With HSE06 with spin–orbit coupling, we obtain for holes in trigonal Bi4GeTe6S (#164) a Seebeck coefficient at 300 K (doping 1e+18 per cm³) of 81 μV/K, a Seebeck coefficient at 300 K (doping 1e+19 per cm³) of 157 μV/K and a Seebeck coefficient at 300 K (doping 1e+20 per cm³) of 95 μV/K.

Calculations on electrons as charge carriers in monoclinic LaAsO3 (#11) with r²SCAN with spin–orbit coupling yield a Seebeck coefficient at 300 K (doping 1e+18 per cm³) of -577 μV/K, a Seebeck coefficient at 300 K (doping 1e+19 per cm³) of -380 μV/K, a Seebeck coefficient at 300 K (doping 1e+20 per cm³) of -194 μV/K and a Seebeck coefficient at 300 K (doping 1e+21 per cm³) of -67 μV/K.

Calculations on electrons as charge carriers in trigonal GeAs4Se7 (#164) with r²SCAN with spin–orbit coupling (remark: The undoped crystal's own electrons and holes change the coefficient by 10 μV/K or more up to 10¹⁸ per cm³ at 600 K and up to 10¹⁹ at 900 K, and the second set's often at heavier doping and lower temperature too. Those values hang on the gap, and on giving electrons and holes the same relaxation time. r2SCAN usually makes a gap too narrow. HSE06 gives these bands a gap of 0.66 eV) yield a Seebeck coefficient at 300 K (doping 1e+18 per cm³) of -338 μV/K, a Seebeck coefficient at 300 K (doping 1e+19 per cm³) of -151 μV/K, a Seebeck coefficient at 300 K (doping 1e+20 per cm³) of -64 μV/K and a Seebeck coefficient at 300 K (doping 1e+21 per cm³) of -62 μV/K.

Calculations on electrons as charge carriers in monoclinic Al10PtBa3O20 (#12) with HSE06 with spin–orbit coupling (remark: The electrons are so heavy that they may hop rather than move in bands, which the calculation assumes) yield a Seebeck coefficient at 300 K (doping 1e+18 per cm³) of -737 μV/K, a Seebeck coefficient at 300 K (doping 1e+19 per cm³) of -539 μV/K, a Seebeck coefficient at 300 K (doping 1e+20 per cm³) of -339 μV/K and a Seebeck coefficient at 300 K (doping 1e+21 per cm³) of -124 μV/K.

With HSE06 with spin–orbit coupling, we obtain for holes in tetragonal Ga3AgAs2Se2 (#115) a Seebeck coefficient at 300 K (doping 1e+18 per cm³) of 425 μV/K, a Seebeck coefficient at 300 K (doping 1e+19 per cm³) of 256 μV/K, a Seebeck coefficient at 300 K (doping 1e+20 per cm³) of 138 μV/K and a Seebeck coefficient at 300 K (doping 1e+21 per cm³) of 46 μV/K.

Calculations on holes in monoclinic Li4O3H3Cl (#11) with r²SCAN with spin–orbit coupling (remark: The holes are so heavy that they may hop rather than move in bands, which the calculation assumes) yield a Seebeck coefficient at 300 K (doping 1e+18 per cm³) of 756 μV/K, a Seebeck coefficient at 300 K (doping 1e+19 per cm³) of 558 μV/K, a Seebeck coefficient at 300 K (doping 1e+20 per cm³) of 361 μV/K and a Seebeck coefficient at 300 K (doping 1e+21 per cm³) of 179 μV/K.

Calculations on holes in orthorhombic TlNa3O2 (#62) with HSE06 with spin–orbit coupling yield a Seebeck coefficient at 300 K (doping 1e+18 per cm³) of 699 μV/K, a Seebeck coefficient at 300 K (doping 1e+19 per cm³) of 501 μV/K, a Seebeck coefficient at 300 K (doping 1e+20 per cm³) of 302 μV/K and a Seebeck coefficient at 300 K (doping 1e+21 per cm³) of 109 μV/K.

Calculations on electrons as charge carriers in orthorhombic Ag3AsS4 (#31) with HSE06 with spin–orbit coupling yield a Seebeck coefficient at 300 K (doping 1e+18 per cm³) of -296 μV/K, a Seebeck coefficient at 300 K (doping 1e+19 per cm³) of -124 μV/K and a Seebeck coefficient at 300 K (doping 1e+20 per cm³) of -34 μV/K.